Gd2Ge2O7 (Fd-3m) / PBE+U / net magnetic moment 0.00 μB/formula unit
γ-nickel(II) orthosilicate / optB86b-vdW (remark: in its own antiferromagnetic order) / total magnetic moment 0.00 μB per formula unit
AlN₄₀Ti₃₆ (P4mm) / DFT (r2SCAN) / net magnetic moment 0.00 μB per formula unit
K₃S₆Sc₂Tl (C2/m) / hybrid DFT (HSE06) / net moment 0.00 μB/formula unit
Lu11AgTa4O28 (P1) / r2SCANh / total spin moment 0.00 μB/formula unit
AlCa₆Pd₂ (Immm) / DFT (r2SCAN) / magnetic moment 0.6 μB per formula unit
Co₃Ge₅Tb₂ (Ibam) / DFT (PBEsol) (remark: 4f moments left out; the magnetic order is undecided) / total spin moment 0.51 μB/formula unit
Cs₄IrO₄ (C2/m) / DFT (PBEsol) (remark: other calculations of this phase find no net moment) / magnetic moment 3.00 μB/formula unit